DFT results

| Compound | Space group | Method | Result |
|---|---|---|---|
| AlGaAg | C2/m, No. 12 | DFT (r2SCAN) | imaginary part of the dielectric constant due to interband transitions at 0.5 eV 76; imaginary part of the dielectric constant due to interband transitions at 0.75 eV 58; imaginary part of the dielectric constant due to interband transitions at 1 eV 50; imaginary part of the dielectric constant due to interband transitions at 1.25 eV 50; imaginary part of the dielectric constant due to interband transitions at 1.5 eV 43; imaginary part of the dielectric constant due to interband transitions at 2 eV 32 |
| HfBaCl₆ | C2/c, No. 15 | r2SCAN+rVV10 | energy above the hull (EAH) 0.0 meV/atom; cohesive energy (E_coh) 4.61 eV per atom; mass density 3.88 g cm⁻³; formation energy per atom including spin-orbit coupling -2.515 eV per atom |